DFT results

| formula | symmetry | functional | result |
|---|---|---|---|
| orthorhombic BaCl2 | Pnma | DFT (PBEsol) | unit cell volume 338.6 Å³; number of formula units Z 4 |
| In4Al3P6Sb | R3m | DFT (PBEsol) | unit cell volume (hexagonal axes) 1024 Å³; number of atoms in the cell 42 |
| rhombohedral CaGa2As2 | R-3m | r2SCAN meta-GGA | unit cell volume (hexagonal axes, 15 atoms) 343.8 Å³ |
| tetragonal Ca2Zr3Ni5Sb5 | I-4m2 | DFT (PBE) | unit cell volume (Z = 2) 606.3 Å³ |
| Zn3P2 | Pn-3m | MACE-MPA-0 (machine-learned potential) | unit cell volume (Z = 2) 186.0 Å³; volume per atom 18.60 Å³ |
| tetragonal PbLaO2Br | I4mm | DFT (PBEsol) | unit cell volume 212.8 Å³; number of atoms in the cell 10 |
| orthorhombic SnO | Cmc21 | rev-vdW-DF2 | unit cell volume 287.2 Å³; number of atoms in the cell 16; volume per atom 17.95 Å³ |
| CsTlP2S6 | Imm2 | DFT (PBEsol) | unit cell volume 535.2 Å³; number of formula units Z 2 |
| Lu2Pt2Al | C2/m | HISS | unit cell volume 199.0 Å³; number of formula units Z 2 |
| LiZrPt6 | P4/mmm | PET-OMat-S (machine-learned potential) | unit cell volume (Z = 1) 124.6 Å³; volume per atom 15.57 Å³ |
| hexagonal La7Ir3 | P63mc | DFT (PBE) | unit cell volume (20 atoms) 595.2 Å³; volume per atom 29.76 Å³ |
| Ca2PbH2 | I4/mmm | r2SCAN meta-GGA | unit cell volume (Z = 2) 195.1 Å³ |